Calculations on SbPt₇ (Fm3̄m) with MACE-MPA-0 (machine-learned potential) yield a cell volume V (Z = 4) of 521.5 Å³. With MACE-MPA-0 (machine-learned potential), we obtain for B2 RhAl (Pm-3m) a cell volume V (Z = 1) of 27.03 Å³. With PET-OMAD-S (machine-learned potential), we obtain for HfSi₂ (P6₄22) a cell volume V (Z = 3) of 142.3 Å³. Calculations on K₂Fe₂TiO₆ (C222₁) with r2SCAN yield a cell volume V (Z = 4) of 776.6 Å³. Calculations on WNbS₂Se₂ (P6̄m2) with rVV10 yield a cell volume V of 124.0 Å³, a number of atoms in the cell of 6 and a volume per atom of 20.66 Å³. With PET-OMat-S (machine-learned potential), we obtain for AgCuAl (P3m1) a cell volume V of 45.38 Å³ and a number of atoms in the cell of 3. Calculations on AgAlTe₂ (P4̄m2) with r2SCAN+rVV10 yield a cell volume V of 120.9 Å³, a number of atoms in the cell of 4 and a volume per atom of 30.23 Å³. Calculations on Sc₂RuIr (P4/mmm) with LDA yield a cell volume V of 62.15 Å³ and a number of formula units Z of 1. With PBE, we obtain for PtPd₃SiGe₃ (Pm) a cell volume V (Z = 1) of 130.3 Å³. With r2SCAN-L, we obtain for Nb₂SiC (P6₃/mmc) a cell volume V (Z = 2) of 111.7 Å³. With r2SCAN, we obtain for CrAgGe2 (C2/m) a cell volume V of 1600 Å³ and a number of formula units Z of 24. Calculations on CdGeNP (P3m1) with PET-OMat-S (machine-learned potential) yield a cell volume V (Z = 1) of 75.04 Å³ and a volume per atom of 18.76 Å³. With PBE, we obtain for tetrataenite (NiFe) a cell volume V of 22.63 Å³ and a number of atoms in the cell of 2. Calculations on BaBe₂As₂ (I4/mmm) with SCAN yield a cell volume V (Z = 2) of 197.4 Å³ and a volume per atom of 19.74 Å³. Calculations on MgCd₂S₃ (P3m1) with LDA yield a cell volume V (6 atoms) of 142.5 Å³. With PBEsol, we obtain for Zn₇S₅SeTe (R3m) a cell volume V (hexagonal axes) of 719.1 Å³, a number of atoms in the cell of 42 and a volume per atom of 17.12 Å³.